Calculations on conduction-band electrons in PbZr3O7 [P21/m] with r²SCAN + SOC yield a Seebeck coefficient at 900 K (doping 1e+18 per cm³) of -664 μV/K, a Seebeck coefficient at 900 K (doping 1e+19 per cm³) of -466 μV/K, a Seebeck coefficient at 900 K (doping 1e+20 per cm³) of -270 μV/K and a Seebeck coefficient at 900 K (doping 1e+21 per cm³) of -84 μV/K.
Calculations on conduction-band electrons in CuTaO3 [Pnma] with r²SCAN + SOC (remark: The undoped crystal's own electrons and holes change the coefficient by 10 μV/K or more up to 10¹⁹ per cm³ at 900 K, and the second set's often at heavier doping and lower temperature too. Those values hang on the gap, and on giving electrons and holes the same relaxation time. r2SCAN usually makes a gap too narrow. HSE06 gives these bands a gap of 2.03 eV) yield a Seebeck coefficient at 900 K (doping 1e+18 per cm³) of -551 μV/K, a Seebeck coefficient at 900 K (doping 1e+19 per cm³) of -530 μV/K, a Seebeck coefficient at 900 K (doping 1e+20 per cm³) of -365 μV/K and a Seebeck coefficient at 900 K (doping 1e+21 per cm³) of -176 μV/K.
Calculations on conduction-band electrons in Ti3SnO7 [P21/m] with HSE06 + SOC yield a Seebeck coefficient at 900 K (doping 1e+18 per cm³) of -811 μV/K, a Seebeck coefficient at 900 K (doping 1e+19 per cm³) of -613 μV/K, a Seebeck coefficient at 900 K (doping 1e+20 per cm³) of -415 μV/K and a Seebeck coefficient at 900 K (doping 1e+21 per cm³) of -218 μV/K.
With r²SCAN + SOC, we obtain for conduction-band electrons in NASICON-type NaSn2(PO4)3 [R-3] a Seebeck coefficient at 900 K (doping 1e+18 per cm³) of -551 μV/K, a Seebeck coefficient at 900 K (doping 1e+19 per cm³) of -354 μV/K and a Seebeck coefficient at 900 K (doping 1e+20 per cm³) of -170 μV/K.
With r²SCAN + SOC, we obtain for conduction-band electrons in PdGeSeS2 [C2/m] a Seebeck coefficient at 900 K (doping 1e+18 per cm³) of -670 μV/K, a Seebeck coefficient at 900 K (doping 1e+19 per cm³) of -477 μV/K, a Seebeck coefficient at 900 K (doping 1e+20 per cm³) of -287 μV/K and a Seebeck coefficient at 900 K (doping 1e+21 per cm³) of -134 μV/K.
With HSE06 + SOC, we obtain for p-type transport in Na2S·5H2O [Cmcm] (remark: The holes are so heavy that they may hop rather than move in bands, which the calculation assumes) a Seebeck coefficient at 900 K (doping 1e+18 per cm³) of 848 μV/K, a Seebeck coefficient at 900 K (doping 1e+19 per cm³) of 650 μV/K, a Seebeck coefficient at 900 K (doping 1e+20 per cm³) of 451 μV/K and a Seebeck coefficient at 900 K (doping 1e+21 per cm³) of 252 μV/K.
With r²SCAN + SOC, we obtain for conduction-band electrons in tetragonal palladous oxide [P42/mmc] (remark: The undoped crystal's own electrons and holes change the coefficient by 10 μV/K or more up to 10²¹ per cm³ at 300 K, up to 10²¹ at 600 K and up to 10²¹ at 900 K, and the second set's often at heavier doping and lower temperature too. Those values, of which some even have their sign reversed, hang on the overlap, and on giving electrons and holes the same relaxation time. r2SCAN can close a real gap) a Seebeck coefficient at 900 K (doping 1e+18 per cm³) of 26 μV/K, a Seebeck coefficient at 900 K (doping 1e+19 per cm³) of 26 μV/K, a Seebeck coefficient at 900 K (doping 1e+20 per cm³) of 22 μV/K and a Seebeck coefficient at 900 K (doping 1e+21 per cm³) of -13 μV/K.
Calculations on p-type transport in Ba2SrS3 [P-3m1] with r²SCAN + SOC yield a Seebeck coefficient at 900 K (doping 1e+18 per cm³) of 782 μV/K, a Seebeck coefficient at 900 K (doping 1e+19 per cm³) of 584 μV/K, a Seebeck coefficient at 900 K (doping 1e+20 per cm³) of 388 μV/K and a Seebeck coefficient at 900 K (doping 1e+21 per cm³) of 205 μV/K.